At the r2SCAN level, orthorhombic AgSc₂Zn (Cmcm, no. 63) shows a formation energy relative to the convex hull of 6 meV/atom, a cohesive energy of 3.43 eV/atom, a Fermi-level density of states of 0.68 per eV per atom, a γ_bare of 6.44 mJ/(mol K²) and a ρ_calc of 5.68 g cm⁻³.
According to r²SCAN+rVV10, orthorhombic Br₆K₃Mg (Cmc2₁, no. 36) has a formation energy relative to the convex hull of 95 meV/atom, a cohesive energy of 2.97 eV/atom, a Fermi-level density of states of 0.06 per eV per atom, a γ_bare of 1.5 mJ/(mol K²) and a ρ_calc of 2.85 g cm⁻³.
According to r2SCAN, hexagonal AlBaPd₂ (P6₃/mmc, no. 194) has a formation energy relative to the convex hull of 26 meV/atom, a cohesive energy of 4.20 eV/atom, a Fermi-level density of states of 0.46 per eV per atom, a γ_bare of 4.36 mJ/(mol K²) and a ρ_calc of 6.57 g cm⁻³.
According to r2SCAN, tetragonal Cu₁₅SiZn₄ (P4/mmm, no. 123) has a formation energy relative to the convex hull of 8 meV/atom, a cohesive energy of 3.52 eV/atom, a Fermi-level density of states of 0.29 per eV per atom, a γ_bare of 13.8 mJ/(mol K²) and a ρ_calc of 8.71 g cm⁻³.
According to r²SCAN+rVV10, YSe3 (Cmcm) has a formation energy relative to the convex hull of 17 meV/atom, a cohesive energy of 4.49 eV/atom, a Fermi-level density of states of 0.18 per eV per atom, a γ_bare of 1.68 mJ/(mol K²) and a ρ_calc of 5.86 g cm⁻³.
At the r2SCAN level, tetragonal AgAl₂Zr (P4/mmm, no. 123) shows a formation energy relative to the convex hull of 68 meV/atom, a cohesive energy of 4.32 eV/atom, a Fermi-level density of states of 0.34 per eV per atom, a γ_bare of 3.24 mJ/(mol K²) and a ρ_calc of 5.95 g cm⁻³.
According to r2SCAN, cubic CoNi₅Se₈ (F4̄3m, no. 216) has a formation energy relative to the convex hull of 13 meV/atom, a cohesive energy of 3.80 eV/atom, a Fermi-level density of states of 0.41 per eV per atom, a γ_bare of 13.6 mJ/(mol K²) and a ρ_calc of 6.54 g cm⁻³.
At the r2SCAN level, Sr2ZnPtO6 (I4/m) shows a formation energy relative to the convex hull of 34 meV/atom, a cohesive energy of 4.58 eV/atom, a Fermi-level density of states of 0.39 per eV per atom, a γ_bare of 9.3 mJ/(mol K²), a ρ_calc of 7.12 g cm⁻³ and an energy of formation including the spin-orbit interaction of -1.823 eV/atom.
At the r2SCAN level, orthorhombic Pd₂Pt₃Ti (Cmmm, no. 65) shows a formation energy relative to the convex hull of 0.0 meV/atom, a cohesive energy of 5.62 eV/atom, a Fermi-level density of states of 0.65 per eV per atom, a γ_bare of 9.18 mJ/(mol K²), a ρ_calc of 15.62 g cm⁻³ and an energy of formation including the spin-orbit interaction of -0.616 eV/atom.
According to r2SCAN, orthorhombic Ge₆LaMn₆ (Immm, no. 71) has a formation energy relative to the convex hull of 102 meV/atom, a cohesive energy of 3.83 eV/atom, a Fermi-level density of states of 0.35 per eV per atom, a γ_bare of 10.7 mJ/(mol K²) and a ρ_calc of 6.95 g cm⁻³.
At the r²SCAN+rVV10 level, orthorhombic Au₂Ca₂Sb (Immm, no. 71) shows a formation energy relative to the convex hull of 87 meV/atom, a cohesive energy of 3.80 eV/atom, a Fermi-level density of states of 0.41 per eV per atom, a γ_bare of 4.85 mJ/(mol K²), a ρ_calc of 8.14 g cm⁻³ and an energy of formation including the spin-orbit interaction of -0.829 eV/atom.
According to r2SCAN, hexagonal Al₂CaPd₄Y (P6̄m2, no. 187) has a formation energy relative to the convex hull of 31 meV/atom, a cohesive energy of 4.60 eV/atom, a Fermi-level density of states of 0.49 per eV per atom, a γ_bare of 9.28 mJ/(mol K²) and a ρ_calc of 6.62 g cm⁻³.
According to r2SCAN, orthorhombic Al₂Ge₂La₅ (Cmce, no. 64) has a formation energy relative to the convex hull of 66 meV/atom, a cohesive energy of 4.49 eV/atom, a Fermi-level density of states of 0.51 per eV per atom, a γ_bare of 10.80 mJ/(mol K²) and a ρ_calc of 5.44 g cm⁻³.
At the r2SCAN level, monoclinic Au₆Mn₂Rh (C2/m, no. 12) shows a formation energy relative to the convex hull of 12 meV/atom, a cohesive energy of 3.81 eV/atom, a Fermi-level density of states of 0.29 per eV per atom, a γ_bare of 6.21 mJ/(mol K²), a ρ_calc of 15.54 g cm⁻³ and an energy of formation including the spin-orbit interaction of -0.215 eV/atom.
At the r²SCAN+rVV10 level, orthorhombic Pd₂Te₂Y₅ (Cmce, no. 64) shows a formation energy relative to the convex hull of 21 meV/atom, a cohesive energy of 5.06 eV/atom, a Fermi-level density of states of 0.84 per eV per atom, a γ_bare of 17.73 mJ/(mol K²), a ρ_calc of 6.44 g cm⁻³ and an energy of formation including the spin-orbit interaction of -1.094 eV/atom.
At the r2SCAN level, triclinic CuGa₂SSe₃ (P1, no. 1) shows a formation energy relative to the convex hull of 63 meV/atom, a cohesive energy of 3.43 eV/atom, a Fermi-level density of states of 0.76 per eV per atom, a γ_bare of 12.60 mJ/(mol K²) and a ρ_calc of 4.97 g cm⁻³.